Simulation summary

Li2BaSiS4 (I-42m)
functional: diffusion Monte Carlo on cohesion (with LDA's fixed nodes)
cohesive energy by diffusion Monte Carlo: 4.36 eV per atom

Ag$_2$BaS$_4$Ti (I222)
functional: r2SCAN
nearest neighbours (Ti–S): 2.28 Å
nearest neighbours (Ag–S): 2.46 Å
nearest neighbours (Ba–S): 3.31 Å

B$_2$Br$_8$NaRb (R-3)
functional: r²SCAN+rVV10
quadrupole coupling size (Na): 0.283 MHz
highest NQR line (Na): 0.142 MHz
field gradient Vzz (B): -0.157 ×10²¹ V/m²
field gradient's asymmetry (B): 0.00
quadrupole coupling size (B): 0.154 MHz
highest NQR line (B): 0.077 MHz

CaCl$_4$Mn (P2/m)
functional: r²SCAN+rVV10
energy of formation: -2.19 eV/atom